DFT results

DFT (r2SCAN) predicts that ScNiCuSn (space group F-43m, No. 216) has a volume of 15 Å³ per atom.
hybrid DFT (HSE06) predicts that a nearest-neighbor Mg_Zr–Nb_Zr pair in m-ZrO2 (remark: the host may rearrange around Mg_Zr–Nb_Zr(+1)) has a metastable transition level above valence band (+1/0) of 1.44 eV and a metastable transition level below conduction band (+1/0) of 3.76 eV.
DFT (r2SCAN) predicts that Mo3RuBe8 (space group P3m1, No. 156) has a states at the Fermi level per eV per atom of its element (Mo 4d) of 0.67 and a states at the Fermi level per eV per atom of its element (Ru 4d) of 0.61.
r²SCAN+rVV10 predicts that CsLiAg2Br4 (space group I222, No. 23) has an energy above hull of 38 meV/atom, a cohesive energy of 2.96 eV/atom and a density of 4.59 g/cm³.
hybrid DFT (HSE06) gives La4N2Te3 (space group Pnma, No. 62) a calculated least direct gap of 1.66 eV, a calculated band gap with spin-orbit coupling of 1.40 eV and a calculated least direct gap with spin-orbit coupling of 1.62 eV.
revTPSS gives Pd (space group Fm-3m) a bulk modulus of 203 GPa. Experimentally, it has a bulk modulus of 182 GPa (293 K).
DFT (r2SCAN) gives NbO2 (space group P21/c) a bulk modulus of 171 GPa. As measured, NbO2 (phase not stated) has a bulk modulus of 236 GPa (298 K, adiabatic).
DFT (r2SCAN) predicts that La2Pt8Sb (space group Amm2, No. 38) has a quadrupole coupling size (Sb) of 101 MHz and a highest NQR line (Sb) of 28.5 MHz.
hybrid DFT (HSE06) gives ThCr2Si2-type GdIr2Si2 (+2% biaxial strain parallel to (001)) a calculated band gap of 0.0 eV.
DFT (r2SCAN) predicts that Vac_Ac^0 in SrAcAl3O7 (space group Cmm2, No. 35) (Ac-rich growth conditions) has a formation energy of 15.0 eV.
DFT (r2SCAN) gives BaNiTe2O8 (space group R-3, No. 148) a net magnetic moment of 0.2 μB per atom.
r²SCAN + SOC predicts that NbRhCuGa (space group F-43m, No. 216) has a r2SCAN gap with the coupling of 0.18 eV.
r²SCAN+rVV10 with HSE06 band edges gives Li_Mg in Rb2Mg5As4 (space group Cmcm, No. 63) (4c (0, 0.01, 0.25)) (remark: further charges may be stable) a transition level above valence band (0/-1) of 0.54 eV and a transition level below conduction band (0/-1) of 1.56 eV.
DFT (r2SCAN) predicts that Sc4CoRh2Ga (space group R-3m, No. 166) has a states at the Fermi level of 0.43 per eV per atom.
rVV10 predicts that Ta2Re2S3Te5 (space group P3m1, No. 156) has a density of states within about 0.4 eV of the Fermi level of 0.763 states/eV per atom.
DFT (PBEsol) gives the (0 1 0) surface plane of Rb2PdO2 (space group Immm, No. 71) (t_film = 12.3 Å) a surface ionization energy of 2.4 eV.
r²SCAN+rVV10 predicts that the (001) surface of Ca11Bi10 (space group I4/mmm) (ending in half a plane of Bi over 4 Ca) has an outer atoms move out from slab middle (Bi) of 0.04 Å.
DFT (r2SCAN) gives MgYScPt2 (space group I-4m2, No. 119) (+0.5% biaxial strain parallel to (001)) (remark: without LO-TO splitting) a highest zone-center phonon frequency of 341 cm⁻¹.
r²SCAN+D3(BJ) predicts that CH3N3O2Se (space group P-1, No. 2) (external pressure of 4 GPa) has a calculated smallest direct gap of 3.905 eV.
DFT (r2SCAN) gives HfTiPd4 (space group C2/m) an absorption of a small sphere in water (400 to 700 nm) of 9.8 μm²/μm³ and an absorption of a small sphere in water (700 to 1350 nm) of 7.0 μm²/μm³.
DFT (r2SCAN) gives Mg2Co3P (space group P63/mmc, No. 194) an interband ε2 (3 eV) of 15 and an interband ε2 (5 eV) of 8.9.
r²SCAN+rVV10 predicts that Gd2AsCl2 (space group P-3m1) has a quadrupole coupling size (As) of 5.72 MHz, a highest NQR line (As) of 2.86 MHz, a field gradient Vzz (Cl) of -1.51 ×10²¹ V/m², a field gradient's asymmetry (Cl) of 0.00, a quadrupole coupling size (Cl) of 2.99 MHz and a highest NQR line (Cl) of 1.49 MHz.
r²SCAN+rVV10 gives RbTlSnS3 (space group Cmcm, No. 63) a field gradient Vzz (Rb) of 1.50 ×10²¹ V/m², a field gradient's asymmetry (Rb) of 0.15, a quadrupole coupling size (Rb) of 4.84 MHz, a highest NQR line (Rb) of 2.43 MHz, a field gradient Vzz (Tl) of 1.43 ×10²¹ V/m² and a field gradient's asymmetry (Tl) of 0.18.
DFT (r2SCAN) predicts that Li4Tl3Pb (space group I4/mmm, No. 139) has a colour CIELAB (L*) of 97, a colour CIELAB (a*) of 0.00, a colour CIELAB (b*) of 1 and a colour CIELAB (C*) of 1.